DFT results

We ran r²SCAN on 2H delafossite AgAlO₂ and found that its cell volume is 88.08 Å³ and its number of formula units Z is 2. When NaAs4O6Br (C2/m) is calculated with r²SCAN+rVV10, the cell volume (24 atoms) is 406.1 Å³. When Zn₃BeO₄ (I4̄2m) is calculated with r²SCAN, the cell volume is 165.0 Å³, the number of formula units Z is 2 and the volume per atom is 10.31 Å³. We ran r²SCAN+rVV10 on GePo (R3m) and found that its cell volume (hexagonal axes, 6 atoms) is 176.4 Å³ and its volume per atom is 29.40 Å³. When CdVO₃ (Pnma) is calculated with HSE, the cell volume is 270.1 Å³ and the number of atoms in the cell is 20. We ran GGA-PBE on CoCu (C2/m) and found that its cell volume is 137.5 Å³ and its number of atoms in the cell is 12. We ran GGA-PBEsol on chalcopyrite CuGaSe2 (I-42d) and found that its cell volume is 344.7 Å³ and its number of atoms in the cell is 16. We ran r²SCAN on La₆RhAl₂ (P6̄2m) and found that its cell volume (9 atoms) is 271.2 Å³. We ran SevenNet-0 (machine-learned potential) on Sn2Si3Ge5 (Imm2) and found that its cell volume (20 atoms) is 492.6 Å³. We ran GGA-PBE on Yb₂CdS₄ thiospinel and found that its cell volume (56 atoms) is 1407 Å³ and its volume per atom is 25.12 Å³. When CdGa2S4 (Fd-3m) is calculated with optB88-vdW, the cell volume is 1175 Å³ and the number of atoms in the cell is 56. We ran r²SCAN+U+rVV10 on PbFe₂Cl₈ (C2/m) and found that its cell volume is 614.9 Å³, its number of formula units Z is 2 and its volume per atom is 27.95 Å³. When Cs₂AlP₃O₁₀ (P2₁/c) is calculated with r²SCAN, the cell volume is 1048 Å³ and the number of formula units Z is 4. We ran PET-OMat-S (machine-learned potential) on Nb3Cu2 (I4/mmm) and found that its cell volume is 160.3 Å³ and its number of formula units Z is 2. When Rb₂Ni₃Te₄ (Fmmm) is calculated with r²SCAN+rVV10, the cell volume (36 atoms) is 1024 Å³. When Sc₂BiAlO₆ (R3) is calculated with SevenNet-0 (machine-learned potential), the cell volume (hexagonal axes, Z = 3) is 354.3 Å³.